| Crystal | Space group | System | Method | Width of the defect's emission band at half its height, at 300 K [eV] | Defect's Huang-Rhys factor |
|---|---|---|---|---|---|
| Zn₂GaPN₄ | I4̄, no. 82 | vanadium at the P position | the study of a defect (r2SCAN, along one configuration coordinate) | 0.56 | 6.4 |